Simulation summary

According to r2SCAN+rVV10, Ge2TeSe (Pmc21) has a vibrational Helmholtz free energy at 50 K of 19 meV/atom, a vibrational Helmholtz free energy at 100 K of 13 meV/atom, a vibrational Helmholtz free energy at 200 K of -15 meV/atom, a vibrational Helmholtz free energy at 298 K of -54 meV/atom, a vibrational Helmholtz free energy at 600 K of -220 meV/atom and a vibrational Helmholtz free energy at 1000 K of -499 meV/atom.
At the r2SCAN+U level, buetschliite-type K₂Mn(SeO₃)₂ shows a vibrational Helmholtz free energy at 50 K of 56 meV/atom, a vibrational Helmholtz free energy at 100 K of 53 meV/atom, a vibrational Helmholtz free energy at 200 K of 38 meV/atom, a vibrational Helmholtz free energy at 298 K of 15 meV/atom, a vibrational Helmholtz free energy at 600 K of -94 meV/atom and a vibrational Helmholtz free energy at 1000 K of -295 meV/atom.
At the r²SCAN level, RbAsO₂ (rubidium metaarsenite) (#57) shows a vibrational Helmholtz free energy at 50 K of 50 meV/atom, a vibrational Helmholtz free energy at 100 K of 46 meV/atom, a vibrational Helmholtz free energy at 200 K of 28 meV/atom, a vibrational Helmholtz free energy at 298 K of 1 meV/atom, a vibrational Helmholtz free energy at 600 K of -120 meV/atom and a vibrational Helmholtz free energy at 1000 K of -338 meV/atom.
At the r2SCAN+U level, Dy₂Co(SO₄)₂(TeO₃)₂ (#2) shows a vibrational Helmholtz free energy at 50 K of 79 meV/atom, a vibrational Helmholtz free energy at 100 K of 77 meV/atom, a vibrational Helmholtz free energy at 200 K of 66 meV/atom, a vibrational Helmholtz free energy at 298 K of 49 meV/atom, a vibrational Helmholtz free energy at 600 K of -38 meV/atom and a vibrational Helmholtz free energy at 1000 K of -206 meV/atom.
According to r²SCAN, calcium magnesium molybdenum oxide (Ca₂MgMoO₆) (#14) has a vibrational Helmholtz free energy at 50 K of 67 meV/atom, a vibrational Helmholtz free energy at 100 K of 65 meV/atom, a vibrational Helmholtz free energy at 200 K of 58 meV/atom, a vibrational Helmholtz free energy at 298 K of 42 meV/atom, a vibrational Helmholtz free energy at 600 K of -40 meV/atom and a vibrational Helmholtz free energy at 1000 K of -206 meV/atom.
According to r2SCAN+rVV10, AgCd2InS4 (Cm) has a vibrational Helmholtz free energy at 50 K of 31 meV/atom, a vibrational Helmholtz free energy at 100 K of 24 meV/atom, a vibrational Helmholtz free energy at 200 K of 1 meV/atom, a vibrational Helmholtz free energy at 298 K of -34 meV/atom, a vibrational Helmholtz free energy at 600 K of -181 meV/atom and a vibrational Helmholtz free energy at 1000 K of -435 meV/atom.
At the r²SCAN level, barium gadolinium platinum oxide (BaGd₂PtO₅) (#127) shows a vibrational Helmholtz free energy at 50 K of 50 meV/atom, a vibrational Helmholtz free energy at 100 K of 47 meV/atom, a vibrational Helmholtz free energy at 200 K of 32 meV/atom, a vibrational Helmholtz free energy at 298 K of 9 meV/atom, a vibrational Helmholtz free energy at 600 K of -102 meV/atom and a vibrational Helmholtz free energy at 1000 K of -307 meV/atom.
At the r²SCAN level, NaH (Fm-3m) shows a vibrational Helmholtz free energy at 50 K of 83 meV/atom, a vibrational Helmholtz free energy at 100 K of 81 meV/atom, a vibrational Helmholtz free energy at 200 K of 72 meV/atom, a vibrational Helmholtz free energy at 298 K of 56 meV/atom, a vibrational Helmholtz free energy at 600 K of -25 meV/atom and a vibrational Helmholtz free energy at 1000 K of -185 meV/atom.
According to r²SCAN, Rb₂TiO₃ (rubidium metatitanate) (#64) has a vibrational Helmholtz free energy at 50 K of 50 meV/atom, a vibrational Helmholtz free energy at 100 K of 46 meV/atom, a vibrational Helmholtz free energy at 200 K of 28 meV/atom, a vibrational Helmholtz free energy at 298 K of 1 meV/atom, a vibrational Helmholtz free energy at 600 K of -121 meV/atom and a vibrational Helmholtz free energy at 1000 K of -340 meV/atom.
At the r²SCAN level, Nb3Ir (Pm-3n) shows a vibrational Helmholtz free energy at 50 K of 31 meV/atom, a vibrational Helmholtz free energy at 100 K of 27 meV/atom, a vibrational Helmholtz free energy at 200 K of 9 meV/atom, a vibrational Helmholtz free energy at 298 K of -20 meV/atom, a vibrational Helmholtz free energy at 600 K of -151 meV/atom and a vibrational Helmholtz free energy at 1000 K of -386 meV/atom.
At the r²SCAN level, HfS₂ (hafnium(IV) sulfide) (#11) shows a vibrational Helmholtz free energy at 50 K of 40 meV/atom, a vibrational Helmholtz free energy at 100 K of 37 meV/atom, a vibrational Helmholtz free energy at 200 K of 22 meV/atom, a vibrational Helmholtz free energy at 298 K of -3 meV/atom, a vibrational Helmholtz free energy at 600 K of -121 meV/atom and a vibrational Helmholtz free energy at 1000 K of -336 meV/atom.
At the r²SCAN level, Ba2ZrTiO6 (Fm-3m) shows a vibrational Helmholtz free energy at 50 K of 55 meV/atom, a vibrational Helmholtz free energy at 100 K of 53 meV/atom, a vibrational Helmholtz free energy at 200 K of 41 meV/atom, a vibrational Helmholtz free energy at 298 K of 22 meV/atom, a vibrational Helmholtz free energy at 600 K of -77 meV/atom and a vibrational Helmholtz free energy at 1000 K of -266 meV/atom.
At the r2SCAN+U level, Ho₂NiB₄O₁₀ (#14) shows a vibrational Helmholtz free energy at 50 K of 103 meV/atom, a vibrational Helmholtz free energy at 100 K of 102 meV/atom, a vibrational Helmholtz free energy at 200 K of 98 meV/atom, a vibrational Helmholtz free energy at 298 K of 88 meV/atom, a vibrational Helmholtz free energy at 600 K of 29 meV/atom and a vibrational Helmholtz free energy at 1000 K of -99 meV/atom.
According to r2SCAN+rVV10, indium aluminum antimonide (In₃AlSb₄) (#121) has a vibrational Helmholtz free energy at 50 K of 24 meV/atom, a vibrational Helmholtz free energy at 100 K of 18 meV/atom, a vibrational Helmholtz free energy at 200 K of -8 meV/atom, a vibrational Helmholtz free energy at 298 K of -45 meV/atom, a vibrational Helmholtz free energy at 600 K of -202 meV/atom and a vibrational Helmholtz free energy at 1000 K of -470 meV/atom.
At the r²SCAN level, Gd4Si3S12 (R3c) shows a vibrational Helmholtz free energy at 50 K of 44 meV/atom, a vibrational Helmholtz free energy at 100 K of 40 meV/atom, a vibrational Helmholtz free energy at 200 K of 24 meV/atom, a vibrational Helmholtz free energy at 298 K of -1 meV/atom, a vibrational Helmholtz free energy at 600 K of -119 meV/atom and a vibrational Helmholtz free energy at 1000 K of -334 meV/atom.
According to r²SCAN, Li2GaAlSe4 (I-4) has a vibrational Helmholtz free energy at 50 K of 39 meV/atom, a vibrational Helmholtz free energy at 100 K of 35 meV/atom, a vibrational Helmholtz free energy at 200 K of 18 meV/atom, a vibrational Helmholtz free energy at 298 K of -9 meV/atom, a vibrational Helmholtz free energy at 600 K of -133 meV/atom and a vibrational Helmholtz free energy at 1000 K of -357 meV/atom.
According to r²SCAN, CuGaSeS (#9) has a vibrational Helmholtz free energy at 50 K of 34 meV/atom, a vibrational Helmholtz free energy at 100 K of 30 meV/atom, a vibrational Helmholtz free energy at 200 K of 11 meV/atom, a vibrational Helmholtz free energy at 298 K of -17 meV/atom, a vibrational Helmholtz free energy at 600 K of -148 meV/atom and a vibrational Helmholtz free energy at 1000 K of -381 meV/atom.
According to r²SCAN, calcium zinc fluoride (CaZn₂F₆) (#162) has a vibrational Helmholtz free energy at 50 K of 47 meV/atom, a vibrational Helmholtz free energy at 100 K of 44 meV/atom, a vibrational Helmholtz free energy at 200 K of 32 meV/atom, a vibrational Helmholtz free energy at 298 K of 10 meV/atom, a vibrational Helmholtz free energy at 600 K of -96 meV/atom and a vibrational Helmholtz free energy at 1000 K of -295 meV/atom.
At the r²SCAN level, Cu₆GeWS₈ (#186) shows a vibrational Helmholtz free energy at 50 K of 39 meV/atom, a vibrational Helmholtz free energy at 100 K of 36 meV/atom, a vibrational Helmholtz free energy at 200 K of 19 meV/atom, a vibrational Helmholtz free energy at 298 K of -7 meV/atom, a vibrational Helmholtz free energy at 600 K of -129 meV/atom and a vibrational Helmholtz free energy at 1000 K of -349 meV/atom.
At the r2SCAN+U level, FeSn(PO4)2 (P21/m) shows a vibrational Helmholtz free energy at 50 K of 90 meV/atom, a vibrational Helmholtz free energy at 100 K of 89 meV/atom, a vibrational Helmholtz free energy at 200 K of 82 meV/atom, a vibrational Helmholtz free energy at 298 K of 68 meV/atom, a vibrational Helmholtz free energy at 600 K of -6 meV/atom and a vibrational Helmholtz free energy at 1000 K of -154 meV/atom.
At the r2SCAN+U level, BaCo2(PO4)2 (R-3) shows a vibrational Helmholtz free energy at 50 K of 83 meV/atom, a vibrational Helmholtz free energy at 100 K of 81 meV/atom, a vibrational Helmholtz free energy at 200 K of 73 meV/atom, a vibrational Helmholtz free energy at 298 K of 57 meV/atom, a vibrational Helmholtz free energy at 600 K of -23 meV/atom and a vibrational Helmholtz free energy at 1000 K of -182 meV/atom.
At the r²SCAN level, Ag₃(SeO₄)F (#215) shows a vibrational Helmholtz free energy at 50 K of 47 meV/atom, a vibrational Helmholtz free energy at 100 K of 41 meV/atom, a vibrational Helmholtz free energy at 200 K of 19 meV/atom, a vibrational Helmholtz free energy at 298 K of -12 meV/atom, a vibrational Helmholtz free energy at 600 K of -145 meV/atom and a vibrational Helmholtz free energy at 1000 K of -380 meV/atom.
According to r²SCAN, SrGa₂S₄ (strontium gallium sulfide) (#97) has a vibrational Helmholtz free energy at 50 K of 38 meV/atom, a vibrational Helmholtz free energy at 100 K of 34 meV/atom, a vibrational Helmholtz free energy at 200 K of 17 meV/atom, a vibrational Helmholtz free energy at 298 K of -10 meV/atom, a vibrational Helmholtz free energy at 600 K of -135 meV/atom and a vibrational Helmholtz free energy at 1000 K of -359 meV/atom.
At the r2SCAN+rVV10 level, Ba₃InSe₄Br (#140) shows a vibrational Helmholtz free energy at 50 K of 18 meV/atom, a vibrational Helmholtz free energy at 100 K of 10 meV/atom, a vibrational Helmholtz free energy at 200 K of -21 meV/atom, a vibrational Helmholtz free energy at 298 K of -63 meV/atom, a vibrational Helmholtz free energy at 600 K of -238 meV/atom and a vibrational Helmholtz free energy at 1000 K of -529 meV/atom.
At the r2SCAN+rVV10 level, calcium magnesium telluride (CaMgTe₂) (#166) shows a vibrational Helmholtz free energy at 50 K of 23 meV/atom, a vibrational Helmholtz free energy at 100 K of 18 meV/atom, a vibrational Helmholtz free energy at 200 K of -7 meV/atom, a vibrational Helmholtz free energy at 298 K of -43 meV/atom, a vibrational Helmholtz free energy at 600 K of -197 meV/atom and a vibrational Helmholtz free energy at 1000 K of -460 meV/atom.
At the r2SCAN+U level, inverse spinel copper cobaltite (#74) shows a vibrational Helmholtz free energy at 50 K of 74 meV/atom, a vibrational Helmholtz free energy at 100 K of 73 meV/atom, a vibrational Helmholtz free energy at 200 K of 67 meV/atom, a vibrational Helmholtz free energy at 298 K of 55 meV/atom, a vibrational Helmholtz free energy at 600 K of -18 meV/atom and a vibrational Helmholtz free energy at 1000 K of -169 meV/atom.
At the r²SCAN level, YSb₅O₁₂ (#166) shows a vibrational Helmholtz free energy at 50 K of 68 meV/atom, a vibrational Helmholtz free energy at 100 K of 66 meV/atom, a vibrational Helmholtz free energy at 200 K of 56 meV/atom, a vibrational Helmholtz free energy at 298 K of 38 meV/atom, a vibrational Helmholtz free energy at 600 K of -51 meV/atom and a vibrational Helmholtz free energy at 1000 K of -224 meV/atom.
At the r2SCAN+U level, CoPtRuO6 (P-31c) shows a vibrational Helmholtz free energy at 50 K of 69 meV/atom, a vibrational Helmholtz free energy at 100 K of 68 meV/atom, a vibrational Helmholtz free energy at 200 K of 60 meV/atom, a vibrational Helmholtz free energy at 298 K of 45 meV/atom, a vibrational Helmholtz free energy at 600 K of -36 meV/atom and a vibrational Helmholtz free energy at 1000 K of -199 meV/atom.
At the r2SCAN+U level, copper nickel fluoride (CuNiF₆) (#148) shows a vibrational Helmholtz free energy at 50 K of 57 meV/atom, a vibrational Helmholtz free energy at 100 K of 56 meV/atom, a vibrational Helmholtz free energy at 200 K of 46 meV/atom, a vibrational Helmholtz free energy at 298 K of 29 meV/atom, a vibrational Helmholtz free energy at 600 K of -63 meV/atom and a vibrational Helmholtz free energy at 1000 K of -241 meV/atom.
According to r²SCAN, LiB(OH)4 (Pbca) has a vibrational Helmholtz free energy at 50 K of 189 meV/atom, a vibrational Helmholtz free energy at 100 K of 189 meV/atom, a vibrational Helmholtz free energy at 200 K of 185 meV/atom, a vibrational Helmholtz free energy at 298 K of 176 meV/atom, a vibrational Helmholtz free energy at 600 K of 129 meV/atom and a vibrational Helmholtz free energy at 1000 K of 26 meV/atom.
At the r2SCAN+rVV10 level, K2PdP2 (Cmcm) shows a vibrational Helmholtz free energy at 50 K of 30 meV/atom, a vibrational Helmholtz free energy at 100 K of 25 meV/atom, a vibrational Helmholtz free energy at 200 K of 3 meV/atom, a vibrational Helmholtz free energy at 298 K of -30 meV/atom, a vibrational Helmholtz free energy at 600 K of -173 meV/atom and a vibrational Helmholtz free energy at 1000 K of -422 meV/atom.
At the r2SCAN+rVV10 level, Cs₂PdI₂Br₄ (#139) shows a vibrational Helmholtz free energy at 50 K of 14 meV/atom, a vibrational Helmholtz free energy at 100 K of 4 meV/atom, a vibrational Helmholtz free energy at 200 K of -32 meV/atom, a vibrational Helmholtz free energy at 298 K of -79 meV/atom, a vibrational Helmholtz free energy at 600 K of -269 meV/atom and a vibrational Helmholtz free energy at 1000 K of -581 meV/atom.